- scandium selenide (Sc₂Se) in P6₃mc: HSE density of states within about 0.2 eV of the Fermi energy 0.837 states/eV per atom
- intermetallic Sc₂Ni₂Zn in Immm, P = 4 GPa: GGA-PBEsol density of states within about 0.2 eV of the Fermi energy 0.618 states/eV per atom
- intermetallic IrRhIn₂ in Pmmm: GGA-PBEsol density of states within about 0.2 eV of the Fermi energy 0.312 states/eV per atom, ⟨v_F⟩ 6.642 10⁵ m/s, Voigt–Reuss–Hill shear modulus 63.38 GPa, polycrystalline Young's modulus (Hill) 170.9 GPa, isotropically averaged Drude plasma energy 5.334 eV, ρ × λ (directional average) 13.99 10⁻¹⁶ Ω m²
- intermetallic Ta₄Au in I4/m, biaxial ε_∥ = +1%, (110) plane: HISS density of states within about 0.2 eV of the Fermi energy 0.664 states/eV per atom, strain energy per atom 2.663 meV/atom, mean in-plane normal stress in the tension-positive convention 2.400 GPa